Computed values

| formula | space group | method | adhesion energy per unit area on Ag(111) calculated with r2SCAN+rVV10 [J/m^2] | Wad/W_coh with Ag(111) (r²SCAN+rVV10) |
|---|---|---|---|---|
| trigonal Mg2ZnAs2 | P3m1, no. 156 | r2SCAN+rVV10 | 1.13 | 0.48 |